Simulation summary

| formula | symmetry | theory | result |
|---|---|---|---|
| CrB-type scandium monosilicide | - | r2SCAN | mean vibrational wavenumber of the Sc sublattice 216 cm^-1; mean vibrational wavenumber of the Si sublattice 294 cm^-1 |
| NiTiGe | Pnma, orthorhombic | r2SCAN | mean vibrational wavenumber of the Ti sublattice 228 cm^-1; mean vibrational wavenumber of the Ni sublattice 200 cm^-1; mean vibrational wavenumber of the Ge sublattice 211 cm^-1 |
| TiCoBa₂O₆ | C2/m, monoclinic | r²SCAN+U | mean vibrational wavenumber of the Ba sublattice 101 cm^-1; mean vibrational wavenumber of the Co sublattice 273 cm^-1; mean vibrational wavenumber of the Ti sublattice 317 cm^-1; mean vibrational wavenumber of the O sublattice 385 cm^-1 |
| AlZnON | Pca2₁, orthorhombic | r2SCAN | mean vibrational wavenumber of the Zn sublattice 176 cm^-1; mean vibrational wavenumber of the Al sublattice 448 cm^-1; mean vibrational wavenumber of the O sublattice 502 cm^-1; mean vibrational wavenumber of the N sublattice 565 cm^-1 |
| V₃Te | Pm3̄n, cubic | r2SCAN | mean vibrational wavenumber of the V sublattice 238 cm^-1; mean vibrational wavenumber of the Te sublattice 166 cm^-1 |
| Mn₇SrO₁₂ | Im3̄, cubic | r²SCAN+U | mean phonon frequency 341 cm^-1; first-moment Debye temperature 654 K; largest phonon DOS gap 0 cm^-1; zero-point energy correction 63.4 meV/atom; specific heat c_v at 298 K 0.591 J g⁻¹ K⁻¹ |
| Ca₂Ge₃O₈ | C2/m, monoclinic | r2SCAN | mean vibrational wavenumber of the Ca sublattice 241 cm^-1; mean vibrational wavenumber of the Ge sublattice 278 cm^-1; mean vibrational wavenumber of the O sublattice 481 cm^-1 |
| HgHf₂ | I4/mmm, tetragonal | r2SCAN | mean vibrational wavenumber of the Hf sublattice 113 cm^-1; mean vibrational wavenumber of the Hg sublattice 72 cm^-1 |